Calculations on CaLa2Rh9 [R-3m] with r²SCAN yield a mean Bader charge (Ca) of 1.42 e, a mean Bader charge (La) of 1.42 e and a mean Bader charge (Rh) of -0.47 e.